| Compound | Space group | Theory | Result |
|---|---|---|---|
| BaCuScTe<sub>3</sub> | Cmcm, No. 63 | hybrid DFT (HSE06) | unit cell volume 707.8 Å³; number of formula units Z 4 |
| Ti2TaO2N | Pm | DFT (r2SCAN) | cell volume 64.44 Å³; number of atoms in the cell 6 |
| GdFe<sub>2</sub>Si<sub>2</sub> | I4/mmm, No. 139 | TM | cell volume V 146.5 Å³; number of atoms in the cell 10 |
| rock-salt ZrN | - | PET-MAD-S 1.6 (machine-learned potential) | cell volume V (8 atoms) 97.31 Å³ |
| AgMg<sub>2</sub>InS<sub>4</sub> | Pmn2<sub>1</sub>, No. 31 | DFT (r2SCAN) | cell volume V 378.6 Å³; number of atoms in the cell 16 |
| Se | P2<sub>1</sub>, No. 4 | DFT (LDA) | cell volume 97.26 Å³; number of atoms in the cell 4 |
| Sc2GeSb2S8 | C2/m | HSE06+D3 | unit cell volume 604.5 Å³; number of formula units Z 2 |
| K<sub>2</sub>LiLuSb<sub>2</sub> | P-4m2, No. 115 | DFT (r2SCAN) | cell volume (Z = 1) 199.1 Å³ |